Calculated properties

DFT-r2SCAN run on calcium zinc silicide (CaZn2Si2) (space group I4/mmm, #139), (100) face, 4.2 Å thick (remark: doubtful) finished: density of states within about 0.2 eV of the Fermi level = 0.369 states/eV per atom
OFR2 run on Cu5AuIn2 intermetallic (space group I4/mmm, #139) finished: density of states within about 0.2 eV of the Fermi level = 0.282 states/eV per atom
DFT-r2SCAN run on calcium gold silicide (Ca2Au3Si) (space group Pmm2, #25) finished: density of states within about 0.2 eV of the Fermi level = 0.354 states/eV per atom, Drude plasma energy (mean over directions) = 5.119 eV, resistivity times mean free path, ρλ (mean over directions) = 15.11 10⁻¹⁶ Ω m²
DFT (LDA) run on Ir2Ni2GeSi (space group P4mm) finished: density of states within about 0.2 eV of the Fermi level = 0.861 states/eV per atom
r2SCAN+rVV10 run on NbPtGe (space group P63mc) finished: density of states within about 0.2 eV of the Fermi level = 0.694 states/eV per atom
rev-vdW-DF2 run on HfTiIn intermetallic (space group P4/nmm, #129) finished: density of states within about 0.2 eV of the Fermi level = 0.960 states/eV per atom
DFT-PBEsol run on Ti3Cu2Al intermetallic (space group P4/mmm, #123) finished: density of states within about 0.2 eV of the Fermi level = 1.012 states/eV per atom, shear modulus (Hill average) = 55.12 GPa, Young's modulus (Hill average) = 145.4 GPa, elastic constant C11 = 166.7 GPa, elastic constant C12 = 107.5 GPa, elastic constant C13 = 118.0 GPa
DFT-HSE06 run on YAg2Zn2 intermetallic (space group I4/mmm, #139), biaxially strained by +1.2% in the (110) plane finished: density of states within about 0.2 eV of the Fermi level = 0.452 states/eV per atom, energy relative to the unstrained cell = 2.625 meV/atom, mean in-plane stress, positive in tension = 1.675 GPa